r2SCAN+rVV10 run on MgBi₂ [No. 12] finished: optical dielectric constant (real part, 633 nm) = -6.5, ε″(633 nm) = 28
DFT (r2SCAN) run on Sc₄PTe₃ [No. 65] finished: optical dielectric constant (real part, 633 nm) = 4.4, ε″(633 nm) = 7.5
DFT (r2SCAN) run on Ti5Ru4In [P4/mmm] finished: optical dielectric constant (real part, 633 nm) = 18, ε″(633 nm) = 34
DFT (r2SCAN) run on YZn₂Al [No. 63] finished: optical dielectric constant (real part, 633 nm) = -2.0, ε″(633 nm) = 10
DFT (r2SCAN) run on DyGa2 [P6/mmm] finished: optical dielectric constant (real part, 633 nm) = 5.3, ε″(633 nm) = 13
DFT (r2SCAN) run on Hf2Co2PdAl5 [P4/mbm] finished: optical dielectric constant (real part, 633 nm) = -4.3, ε″(633 nm) = 22
r2SCAN+U run on LuPu2O6 [Immm] finished: optical dielectric constant (real part, 633 nm) = 6.3, ε″(633 nm) = 2.4
DFT (r2SCAN) run on Ca₂Pt₂As [No. 71] finished: optical dielectric constant (real part, 633 nm) = -1.8, ε″(633 nm) = 16
DFT (r2SCAN) run on Co₂AuS₄ [No. 227] finished: optical dielectric constant (real part, 633 nm) = 8.5, ε″(633 nm) = 18
DFT (r2SCAN) run on Hf₃Mn₃Ge₂Si [No. 189] finished: optical dielectric constant (real part, 633 nm) = 2.9, ε″(633 nm) = 21
DFT (r2SCAN) run on Ba₂AgAl₃Sn₄ [No. 115] finished: optical dielectric constant (real part, 633 nm) = 4.1, ε″(633 nm) = 25
DFT (r2SCAN) run on La2Ir3PtSi4 [P-4m2] finished: optical dielectric constant (real part, 633 nm) = -4.4, ε″(633 nm) = 13
DFT (r2SCAN) run on ScPt2Si3 [C2/m] finished: optical dielectric constant (real part, 633 nm) = 6.1, ε″(633 nm) = 20
DFT (r2SCAN) run on MoPdPt [No. 59] finished: optical dielectric constant (real part, 633 nm) = 4.7, ε″(633 nm) = 36
DFT (r2SCAN) run on Ti₃Zn₂ [No. 139] finished: optical dielectric constant (real part, 633 nm) = -0.97, ε″(633 nm) = 22
DFT (r2SCAN) run on CaRhIn2 [Cmcm] finished: optical dielectric constant (real part, 633 nm) = -4.1, ε″(633 nm) = 11
DFT (r2SCAN) run on Sc₅Sb₄Se [No. 71] finished: optical dielectric constant (real part, 633 nm) = 8.9, ε″(633 nm) = 13
DFT (r2SCAN) run on RuRh₃Pt₄ [No. 12] finished: optical dielectric constant (real part, 633 nm) = -35, ε″(633 nm) = 27
DFT (r2SCAN) run on TaVMo₂ [No. 51] finished: optical dielectric constant (real part, 633 nm) = -0.80, ε″(633 nm) = 23
r2SCAN+rVV10 run on Ba₂RuIrGe₂ [No. 115] finished: optical dielectric constant (real part, 633 nm) = 2.5, ε″(633 nm) = 10
DFT (r2SCAN) run on LaScPt₂Zn₂ [No. 164] finished: optical dielectric constant (real part, 633 nm) = -6.4, ε″(633 nm) = 13
DFT (r2SCAN) run on BaAuGa₃ [No. 63] finished: optical dielectric constant (real part, 633 nm) = -5.4, ε″(633 nm) = 17
DFT (r2SCAN) run on SrCaMg2In2 [P-3m1] finished: optical dielectric constant (real part, 633 nm) = -5.5, ε″(633 nm) = 18
DFT (r2SCAN) run on Ti₄Mo₂Si₅ [No. 72] finished: optical dielectric constant (real part, 633 nm) = 7.9, ε″(633 nm) = 20
DFT (r2SCAN) run on TiIr₆Ga₅ [No. 71] finished: optical dielectric constant (real part, 633 nm) = 8.9, ε″(633 nm) = 18
DFT (r2SCAN) run on CaPdAl₅ [No. 123] finished: optical dielectric constant (real part, 633 nm) = -3.0, ε″(633 nm) = 33
DFT (r2SCAN) run on ordered Hf₃In₀.₅Ga₀.₅ [No. 123] finished: optical dielectric constant (real part, 633 nm) = -8.2, ε″(633 nm) = 27
DFT (r2SCAN) run on HfTiB3 [Cmcm] finished: optical dielectric constant (real part, 633 nm) = 4.5, ε″(633 nm) = 22
DFT (r2SCAN) run on Mg₃Au₄Ga₂ [No. 12] finished: optical dielectric constant (real part, 633 nm) = -14, ε″(633 nm) = 13
DFT (r2SCAN) run on Hf₂VPtN [No. 123] finished: optical dielectric constant (real part, 633 nm) = 6.6, ε″(633 nm) = 20
DFT (r2SCAN) run on Zn₅Ga₂Al₂ [No. 74] finished: optical dielectric constant (real part, 633 nm) = -44, ε″(633 nm) = 35
DFT (r2SCAN) run on Sc₂NiPd [No. 225] finished: optical dielectric constant (real part, 633 nm) = -3.0, ε″(633 nm) = 8.1